With r2SCAN+rVV10 with HSE06 band edges, we obtain for Mg substituting for La (Mg(La)) in GaZnLa₃Se₇ [P6₃, No. 173] (growth conditions giving the lowest defect formation energy) (remark: further charges may be stable) an E_form (EF at midgap) of 1.05 eV.